formula, symmetry, method, calculated band gap [eV]
CaPt₄P₆, C2/c, HSE06 hybrid DFT, 0.65
LiO₂, R3̄m, r2SCAN meta-GGA, 0.00